Computed values

Compound & Symmetry & Case & Theory & ω at 50% κ_ph accumulation [1/cm] & ω at 90% κ_ph accumulation [1/cm] \\
\hline
Al₂O₆Sr₃ & I4/mmm & temperature: 300 K & r²SCAN & 92 & 405 \\
wurtz-stannite Cu₂MnSe₄Si & - & temperature: 300 K & r²SCAN & 30 & 66 \\